Simulation summary

| compound | space group | functional | remark | position of the strongest IR band [cm⁻¹] |
|---|---|---|---|---|
| monoclinic Cu2VO3(AsO4) | Cc | r2SCAN+U | with a line 93% as strong at 737 cm⁻¹ | 789 |